DFT results

Mg2SeBr2 (P-3m1) by HSE06 → calculated band gap 3.95 eV
TeSe3O (#1) by HSE06 → calculated band gap 2.03 eV